Simulation summary

Q: What does r2SCAN give for monoclinic InNb₃O₉ (P2₁) (remark: without LO-TO splitting)?
A: The top zone-centre optical mode is 958 cm⁻¹.